Computed values

## BaZrₓSn₁₋ₓO₃ (x = 0.25)/BiScO₃ heterojunction (substrate: PrScO₃(001))
a dielectric-dependent hybrid + spin-orbit coupling results
remark: this method failed a lab check: barrier for electrons
CBM of BiScO₃ relative to BaZr₀.₂₅Sn₀.₇₅O₃: -0.224 eV

## InₓGa₁₋ₓAs (x = 0.3125)/InₓAl₁₋ₓAs (x = 0.25) heterojunction (substrate: In₀.₉₃₇₅Ga₀.₀₆₂₅P(001))
HSE06 + spin-orbit coupling results
CBM of In₀.₂₅Al₀.₇₅As relative to In₀.₃₁₂₅Ga₀.₆₈₇₅As: 0.756 eV
VBM of In₀.₃₁₂₅Ga₀.₆₈₇₅As relative to In₀.₂₅Al₀.₇₅As: 0.392 eV
theoretical band gap of In₀.₃₁₂₅Ga₀.₆₈₇₅As: 0.651 eV
theoretical band gap of In₀.₂₅Al₀.₇₅As: 1.798 eV

## AlAs₀.₂₅P₀.₄₃₇₅Sb₀.₃₁₂₅/Ge heterojunction (substrate: Ge(110))
HSE06 + spin-orbit coupling results
remark: this method failed a lab check: barrier for electrons
CBM of Ge relative to AlAs₀.₂₅P₀.₄₃₇₅Sb₀.₃₁₂₅: 0.165 eV

## KNbO₃/LaScₓLu₁₋ₓO₃ (x = 0.75) heterojunction (substrate: KNbO₃(001))
a dielectric-dependent hybrid + spin-orbit coupling results
remark: this method failed a lab check: barrier for electrons
CBM of LaSc₀.₇₅Lu₀.₂₅O₃ relative to KNbO₃: 3.381 eV

## Ge/In0.125Ga0.875As0.5625P0.4375 on AlAs0.875P0.125(110)
HSE06 + spin-orbit coupling results
remark: this method failed a lab check: barrier for electrons
CBM of In₀.₁₂₅Ga₀.₈₇₅As₀.₅₆₂₅P₀.₄₃₇₅ relative to Ge: 0.123 eV

## AlAs/GaP on GaP0.875Sb0.125(001)
HSE06 + spin-orbit coupling results
CBM of GaP relative to AlAs: 0.268 eV
VBM of AlAs relative to GaP: -0.042 eV
theoretical band gap of AlAs: 1.761 eV
theoretical band gap of GaP: 1.987 eV

## In₀.₂₅Al₀.₆₂₅Ga₀.₁₂₅As/AlAs₁₋ₓPₓ (x = 0.8125) heterojunction (substrate: GaAs(001))
HSE06 + spin-orbit coupling results
CBM of AlAs₀.₁₈₇₅P₀.₈₁₂₅ relative to In₀.₂₅Al₀.₆₂₅Ga₀.₁₂₅As: -0.513 eV
VBM of In₀.₂₅Al₀.₆₂₅Ga₀.₁₂₅As relative to AlAs₀.₁₈₇₅P₀.₈₁₂₅: 0.579 eV
theoretical band gap of In₀.₂₅Al₀.₆₂₅Ga₀.₁₂₅As: 1.789 eV
theoretical band gap of AlAs₀.₁₈₇₅P₀.₈₁₂₅: 1.854 eV

## AlₓGa₁₋ₓAs (x = 0.4375)/GaAs heterojunction (substrate: GaAs(001))
HSE06 + spin-orbit coupling results
CBM of GaAs relative to Al₀.₄₃₇₅Ga₀.₅₆₂₅As: -0.359 eV
VBM of Al₀.₄₃₇₅Ga₀.₅₆₂₅As relative to GaAs: -0.252 eV
theoretical band gap of Al₀.₄₃₇₅Ga₀.₅₆₂₅As: 1.916 eV
theoretical band gap of GaAs: 1.304 eV

## InAs/GaSb on GaSb(001)
HSE06 + spin-orbit coupling results
CBM of GaSb relative to InAs: 0.881 eV
VBM of InAs relative to GaSb: -0.555 eV
theoretical band gap of InAs: 0.263 eV
theoretical band gap of GaSb: 0.589 eV
experiment: the interface of GaSb with InAs: conduction band offset = 0.88 eV (in size), valence band offset = 0.51 eV (GaSb's edge is the higher, 300 K, from measured broken-gap overlap plus InAs gap)

## LaAlₓSc₁₋ₓO₃ (x = 0.75)/BaₓSr₁₋ₓTiO₃ (x = 0.5) heterojunction (substrate: PbZr₀.₂₅Ge₀.₇₅O₃(001))
a dielectric-dependent hybrid + spin-orbit coupling results
remark: this method failed a lab check: barrier for electrons
CBM of Ba₀.₅Sr₀.₅TiO₃ relative to LaAl₀.₇₅Sc₀.₂₅O₃: -2.56 eV

## ZnₓCd₁₋ₓS (x = 0.375)/InₓGa₁₋ₓP (x = 0.5) heterojunction (substrate: Ge(110))
HSE06 + spin-orbit coupling results
remark: this method failed a lab check: barrier for electrons
CBM of In₀.₅Ga₀.₅P relative to Zn₀.₃₇₅Cd₀.₆₂₅S: 0.486 eV

## Si₁₋ₓGeₓ (x = 0.875)/Si₁₋ₓGeₓ (x = 0.375) heterojunction (substrate: Si₀.₃₇₅Ge₀.₆₂₅(001))
HSE06 + spin-orbit coupling results
CBM of Si₀.₆₂₅Ge₀.₃₇₅ relative to Si₀.₁₂₅Ge₀.₈₇₅: -0.399 eV
VBM of Si₀.₁₂₅Ge₀.₈₇₅ relative to Si₀.₆₂₅Ge₀.₃₇₅: 0.414 eV
theoretical band gap of Si₀.₁₂₅Ge₀.₈₇₅: 0.834 eV
theoretical band gap of Si₀.₆₂₅Ge₀.₃₇₅: 0.849 eV

## In₀.₉₃₇₅Al₀.₀₆₂₅As₀.₈₇₅Sb₀.₁₂₅/In₀.₃₁₂₅Al₀.₃₇₅Ga₀.₃₁₂₅As₀.₅Sb₀.₅ heterojunction (substrate: GaSb(001))
HSE06 + spin-orbit coupling results
CBM of In₀.₃₁₂₅Al₀.₃₇₅Ga₀.₃₁₂₅As₀.₅Sb₀.₅ relative to In₀.₉₃₇₅Al₀.₀₆₂₅As₀.₈₇₅Sb₀.₁₂₅: 0.678 eV
VBM of In₀.₉₃₇₅Al₀.₀₆₂₅As₀.₈₇₅Sb₀.₁₂₅ relative to In₀.₃₁₂₅Al₀.₃₇₅Ga₀.₃₁₂₅As₀.₅Sb₀.₅: -0.130 eV
theoretical band gap of In₀.₉₃₇₅Al₀.₀₆₂₅As₀.₈₇₅Sb₀.₁₂₅: 0.250 eV
theoretical band gap of In₀.₃₁₂₅Al₀.₃₇₅Ga₀.₃₁₂₅As₀.₅Sb₀.₅: 0.799 eV

## ZnS₁₋ₓTeₓ (x = 0.6875)/InP heterojunction (substrate: InP(110))
HSE06 + spin-orbit coupling results
remark: this method failed a lab check: barrier for electrons
CBM of InP relative to ZnS₀.₃₁₂₅Te₀.₆₈₇₅: -0.536 eV

## InₓGa₁₋ₓN (x = 0.125)/AlₓGa₁₋ₓN (x = 0.5625) heterojunction (substrate: GaN(0001))
HSE06 + spin-orbit coupling results
CBM of Al₀.₅₆₂₅Ga₀.₄₃₇₅N relative to In₀.₁₂₅Ga₀.₈₇₅N: 1.013 eV
theoretical band gap of In₀.₁₂₅Ga₀.₈₇₅N: 2.746 eV
theoretical band gap of Al₀.₅₆₂₅Ga₀.₄₃₇₅N: 4.217 eV

## In0.6875Al0.3125P/In0.75Ga0.25P on InP(001)
HSE06 + spin-orbit coupling results
CBM of In₀.₇₅Ga₀.₂₅P relative to In₀.₆₈₇₅Al₀.₃₁₂₅P: -0.374 eV
VBM of In₀.₆₈₇₅Al₀.₃₁₂₅P relative to In₀.₇₅Ga₀.₂₅P: -0.124 eV
theoretical band gap of In₀.₆₈₇₅Al₀.₃₁₂₅P: 1.835 eV
theoretical band gap of In₀.₇₅Ga₀.₂₅P: 1.337 eV